Computed values

crystal, space group, case, functional, remark, result, expt.
ScFeO3, No. 194, -, r²SCAN, -, paramagnetic Curie–Weiss temperature -1310 K, -
MnPtNi6, P4/mmm, 1 + 1 superlattice, r²SCAN, -, average DOS within approximately ±0.4 eV of the Fermi level 0.932 states/eV per atom; near-E_F spin polarization -61.05 %; largest on-site spin moment 3.691 μ_B, -
rock-salt EuTe, Fm-3m, -, r2SCAN+rVV10, -, wavenumber shift per unit pressure of the highest-lying mode 6.4 cm-1/GPa; Grüneisen parameter of the highest-frequency mode 2.10; smallest Gruneisen parameter of phonon modes at 50 cm-1 and above 2.1; K 37 GPa, bulk modulus = 35.7 GPa (77.6 K)
InAuY2, No. 38, -, r²SCAN, -, V/N 26 A^3/atom, -
Y2CoGe2, C2/m, -, r²SCAN, "metallic, and in good metals electrons carry most of the heat", "bulk modulus divided by modulus of rigidity 1.48; longitudinal speed of sound 5.24 km s⁻¹; sound velocity v_T (shear mode) 3.13 km s⁻¹; average sound speed v_avg 3.46 km s⁻¹; Debye temperature θ_D 381 K; κ_L,min 0.87 W/m-K", -
TiPdBa2O6, No. 225, -, r²SCAN, -, average QTAIM charge of Ba 1.59 e; average QTAIM charge of Pd 1.51 e; average QTAIM charge of Ti 2.28 e; average QTAIM charge of O -1.16 e, -
MoNb2Ta, No. 123, -, r²SCAN, -, bandwidth of hyperbolic dispersion 0.00 eV; mean interband ε″ (800–2500 nm) 25, -
amorphous Si51H49 at 1.760 g/cm³, -, -, r2SCAN+rVV10, a learned potential made the glass; this method failed its lab check; its conductivities tend to be low, Allen-Feldman thermal conductivity at 600 K 0.498 W/m-K, -
AlAuMg2Se4, No. 121, hole transport, r2SCAN+SOC, -, largest ratio of power factor to scattering time at room temperature 19 ×10¹⁰ W/(m K² s); largest ratio of power factor to scattering time at 600 K 25 ×10¹⁰ W/(m K² s); largest ratio of power factor to scattering time at 900 K 32 ×10¹⁰ W/(m K² s), -
In2C3N6, No. 167, "(11-20) surface, CN4 termination above 2 C", r²SCAN, -, occupied surface-state level above the bulk VBM 1.00 eV; mean tensile surface stress (τ_11 + τ_22)/2 1.0 N/m, -
Pt8Co2Fe, No. 12, -, r²SCAN, -, calculated density 18.1 g/cm^3, -
InYBa2S5, No. 36, -, r2SCAN+rVV10, -, "rms displacement of In along the a axis at 298 K 0.095 Å; RMS atomic displacement (In, b axis, 298 K) 0.129 Å; rms vibrational amplitude of indium in the c direction at 298 K 0.109 Å; rms displacement of S along the a axis at 298 K 0.097 Å; RMS atomic displacement (S, b axis, 298 K) 0.105 Å; rms vibrational amplitude of sulfur in the c direction at 298 K 0.104 Å", -
Ag3PSe4, No. 31, hole transport, HSE06+SOC, -, largest ratio of power factor to scattering time at room temperature 14 ×10¹⁰ W/(m K² s); largest ratio of power factor to scattering time at 600 K 28 ×10¹⁰ W/(m K² s); largest ratio of power factor to scattering time at 900 K 35 ×10¹⁰ W/(m K² s), -
ordered In0.25Ga0.25Al0.5Sb0.5As0.5, No. 8, uniaxial [010] strain of +1.2%, HSE06, -, lowest optical phonon frequency at Γ (imaginary shown as negative) 44.94 1/cm, -
YOBr, No. 129, cell parameters taken from SbOBr, rev-vdW-DF2, -, calculated bandgap 4.3 eV, -
Mg4Ni, I4/m, "(110) surface, ending in Mg over Mg and Ni", r²SCAN, -, workfunction 3.5 eV, -